{"formula": "rhombohedral In3AlO6", "sg": "R3, #146", "xc": "PBE+D3", "unit cell volume (hexagonal axes) [Å³]": 357.4, "number of formula units Z": 3}
{"formula": "monoclinic Zr4V3CrGe4", "sg": "C2/m, #12", "xc": "r²SCAN+rVV10", "unit cell volume (Z = 2) [Å³]": 397.3, "volume per atom [Å³]": 16.55}
{"formula": "hexagonal Ti2In", "sg": "P6_3/mmc, #194", "xc": "PBEsol", "unit cell volume (Z = 2) [Å³]": 107.4}
{"formula": "Ag3In2GaTe6", "sg": "C2", "xc": "PBEsol", "unit cell volume (24 atoms) [Å³]": 766.4}
{"formula": "monoclinic InBiO2", "sg": "C2/m, #12", "xc": "r2SCAN", "unit cell volume (8 atoms) [Å³]": 134.4}
{"formula": "cubic PdCu4In", "sg": "F-43m, #216", "xc": "MACE-MPA-0 (machine-learned potential)", "unit cell volume (Z = 4) [Å³]": 336.3, "volume per atom [Å³]": 14.01}
{"formula": "La8PtZn2", "sg": "C2/m", "xc": "r2SCAN", "unit cell volume (22 atoms) [Å³]": 676.9}
{"formula": "B3 magnesium monosulfide", "xc": "MS1", "unit cell volume [Å³]": 182.4, "number of formula units Z": 4}
{"formula": "tetragonal RaHgTe2", "sg": "I4/mcm, #140", "xc": "r²SCAN+rVV10", "unit cell volume [Å³]": 555.0, "number of formula units Z": 4}
{"formula": "tetragonal SrPb3Ba2B2N6", "sg": "I4mm, #107", "xc": "PET-MAD-S 1.6 (machine-learned potential)", "unit cell volume (Z = 2) [Å³]": 525.8}
{"formula": "orthorhombic TlCrCl3", "sg": "C222_1, #20", "xc": "r²SCAN+U", "unit cell volume (Z = 16) [Å³]": 2032}
{"formula": "monoclinic PtTiSF6", "sg": "P2_1, #4", "xc": "r²SCAN+U+rVV10", "unit cell volume [Å³]": 255.6, "number of formula units Z": 2}
{"formula": "rhombohedral AlBN2", "sg": "R3m, #160", "xc": "PET-OMat-S (machine-learned potential)", "unit cell volume (hexagonal axes, 12 atoms) [Å³]": 100.1}
{"formula": "monoclinic Ni5Pd3Ag2", "sg": "C2, #5", "xc": "HSE06", "remark": "doubtful: the cell isn't fully relaxed", "unit cell volume (20 atoms) [Å³]": 284.0, "volume per atom [Å³]": 14.20}
{"formula": "NbNiSi", "sg": "P4/nmm", "xc": "PBEsol", "unit cell volume (6 atoms) [Å³]": 79.92, "volume per atom [Å³]": 13.32}
{"formula": "monoclinic MgCuAgI4", "sg": "C2, #5", "xc": "GFN1-xTB (tight binding)", "unit cell volume [Å³]": 487.2, "number of formula units Z": 2, "volume per atom [Å³]": 34.80}